r2SCAN gives Al3TiV12 in Pmmm, #47 a theoretical density of 5.50 g/cm^3. HSE06 predicts that N8Na4NbPa3 in R-3m, #166 has a computed electronic band gap of 2.54 eV. r2SCAN+U+rVV10 gives Cl8Co2CsTl in P-1, #2 a net spin moment of 0.00 Bohr magnetons per atom. r2SCAN+rVV10 gives YBiS3 in P21/m an average QTAIM atomic volume of Y of 14.7 Å³, an average QTAIM atomic volume of Bi of 22.6 Å³ and an average QTAIM atomic volume of S of 30.5 Å³. r2SCAN+U gives Gd-211 in Pnma, #62 an absolute value of the nuclear quadrupole coupling constant of copper of 71.8 MHz and a highest zero-field quadrupole resonance frequency of the Cu nuclei of 35.9 MHz. HSE06 gives NbTa4W5 in P4/mmm, #123 a heat of formation of -0.09 eV/atom. LDA gives Mg3YAu4 in P4/mmm (remark: doubtful: it includes the strain energy of another functional's geometry) a heat of formation of -0.67 eV/atom. r2SCAN shifted to the HSE06 gap gives Li2O6TeV in Pnn2, #34 a computed onset–gap separation (E_onset − E_gap) of 0.06 eV, a threshold energy for direct absorption of 10 per micrometer of 2.96 eV, a direct absorption coefficient at 589 nm of 0.00 per μm and a photovoltaic efficiency limit of a 0.5 μm film from direct optical transitions of 9.2 %. r2SCAN predicts that 27H-carborundum in P3m1, #156 has a highest linear electro-optical (Pockels) coefficient of 0.31 pm/V, a maximum electro-optic figure of merit n³r of 5.32 pm/V and a highest n³r normalized by the relative permittivity in the field direction of 0.54 pm/V. r2SCAN gives Ta6VAl in Pm-3 a plasma frequency of 3.18 eV, a v_F,rms of 2.67 ×10⁵ m/s, a bulk resistivity × electron mean free path of 14.2 ×10⁻¹⁶ Ω m² and a transport spin polarisation of -32 %. PET-OMAD-S (machine-learned potential) gives Zr2O in P-3m1 an elastic constant C44 of 82.48 GPa, a Poisson's ratio (Hill) of 0.285, a longitudinal wave speed c_L in a polycrystal of 6.152 km/s, a shear sound speed (polycrystalline) of 3.373 km/s and a θ_D from elastic constants of 448.5 K. r2SCAN+rVV10 gives Cu2Sb-type manganese aluminum germanide in P4/nmm, #129 ((110) in-plane biaxial strain of +2%) a DOS within ~0.2 eV of E_F of 0.353 states/eV per atom, a near-E_F spin polarization of 45.05 %, a largest local magnetic moment (spin contribution) of 2.713 μB, an elastic strain energy of 10.45 meV atom⁻¹ and a half-trace of the in-plane stress tensor (compression negative) of 5.174 GPa. Experimentally, unstrained MnAlGe (Cu2Sb type, P4/nmm) has an ordered moment of 1.7 μB (for Mn, M(I) site).